Computed values

With HSE06+D3, we obtain for As2Br3Cd4 [Pa-3, no. 205] a unit cell volume of 1971 Å³, a number of atoms in the cell of 72 and a volume per atom of 27.37 Å³. Calculations on spinel zirconium(IV) nitride with DFT-r2SCAN yield a unit cell volume (56 atoms) of 763.1 Å³ and a volume per atom of 13.63 Å³. With r²SCAN+rVV10, we obtain for AcLaNa2S4 [P2/m, no. 10] a unit cell volume of 208.2 Å³, a number of atoms in the cell of 8 and a volume per atom of 26.03 Å³. With DFT-PBE, we obtain for CHf3N4Ti2 [R3m, no. 160] a unit cell volume (hexagonal axes, 30 atoms) of 332.8 Å³.